First-principles data

[DFT (r2SCAN)] tetragonal Hg2Nb2O7 in I4_1md, no. 109: unit cell volume (Z = 4) = 579.0 Å³